DFT results

GaB2N3 (P-6m2); rev-vdW-DF2; unit cell volume (Z = 2): 131.1 Å³
ZrFeNi2Pd2 (Imm2); GGA-PBEsol; cell volume V (Z = 2): 169.3 Å³
Ca2PtGe3 (P6/mmm, #191); r²SCAN; unit cell volume: 262.0 Å³; number of formula units Z: 2
Mg2V2O7 (P-1); GGA-PBEsol; conventional cell volume: 265.9 Å³; number of atoms in the cell: 22
Ta4Mn2Si5 (Ibam, #72); r²SCAN; unit cell volume: 628.3 Å³; number of atoms in the cell: 44; volume per atom: 14.28 Å³
RhHgPb4 (I422, #97); PET-OMAD-S (machine-learned potential); cell volume: 294.4 Å³; number of formula units Z: 2
L21 TaCo2Al; EAM (force field); unit cell volume (Z = 4): 219.5 Å³; volume per atom: 13.72 Å³
Li2HgSiSe4 (Pmn21, #31); GGA-PBEsol; cell volume V: 380.1 Å³; number of formula units Z: 2
CaIrP (P213, #198); PET-MAD-S 1.6 (machine-learned potential); unit cell volume (12 atoms): 235.9 Å³
InGa2BP4 (P-4m2, #115); MS1; unit cell volume: 153.0 Å³; number of atoms in the cell: 8
RbAgHgSe2 (I-4m2, #119); PET-OMAD-S (machine-learned potential); conventional cell volume: 263.8 Å³; number of formula units Z: 2; volume per atom: 26.38 Å³
Ca4NiAg (C2/c, #15); r²SCAN; volume of the unit cell: 704.2 Å³; number of formula units Z: 4; volume per atom: 29.34 Å³
Mg6MnO8 (Fm-3m); GGA-PBE; cell volume V: 605.0 Å³; number of formula units Z: 4; volume per atom: 10.08 Å³
Mg5VO6 (C2/m, #12); vdW-DF2; cell volume V: 239.2 Å³; number of formula units Z: 2
MgS (F-43m); MACE-MPA-0 (machine-learned potential); conventional cell volume (Z = 4): 185.8 Å³; volume per atom: 23.23 Å³
Zr3Bi2Sb (Cmcm, #63); HSE; conventional cell volume: 584.2 Å³; number of formula units Z: 4
Pd3Ga2 (I4/mmm, #139); HSE; unit cell volume (10 atoms): 146.2 Å³; volume per atom: 14.62 Å³
CeAl4 (I4/mmm, #139); GGA-PBEsol; unit cell volume (10 atoms): 198.6 Å³; volume per atom: 19.86 Å³
WHfSSe2Te (P3m1, #156); rev-vdW-DF2; cell volume V: 276.8 Å³; number of formula units Z: 2
BaFe2PbO6 (P4/mmm, #123); MS2; conventional cell volume (Z = 1): 117.9 Å³
MgSi2 (P42/mnm, #136); rev-vdW-DF2; unit cell volume (6 atoms): 144.6 Å³
GaNbO4 (P2/c); HSE; unit cell volume: 126.8 Å³; number of formula units Z: 2
1T-NiTe2 (P-3m1); r2SCAN+rVV10; cell volume: 67.86 Å³; number of formula units Z: 1
Ta8Co3NiAl12 (R-3m, #166); GGA-PBEsol; cell volume (hexagonal axes): 1039 Å³; number of atoms in the cell: 72
Mg30CdZnO32 (P4/mmm); HSE; volume of the conventional unit cell: 603.5 Å³; number of atoms in the cell: 64
MgSn2O3 (P21/m, #11); GGA-PBE; unit cell volume (12 atoms): 241.4 Å³
Hg3O2(SO4) (P3121); r2SCAN+rVV10; volume of the conventional unit cell: 432.0 Å³; number of atoms in the cell: 30
Sr2InO(OH)3 (R3m, #160); r²SCAN; unit-cell volume (hexagonal axes, Z = 3): 459.6 Å³; volume per atom: 15.32 Å³
LiCa5Hg5Sn (Imm2, #44); HSE; unit cell volume: 629.1 Å³; number of atoms in the cell: 24
Ga2Se5 (C2/m, #12); r2SCAN+rVV10; cell volume V (Z = 2): 357.1 Å³
Mn3(AsO4)2 (P21/c); r2SCAN+U; unit cell volume: 684.8 Å³; number of atoms in the cell: 52; volume per atom: 13.17 Å³
YSc12In3 (P4/mmm, #123); r²SCAN; cell volume V (16 atoms): 386.6 Å³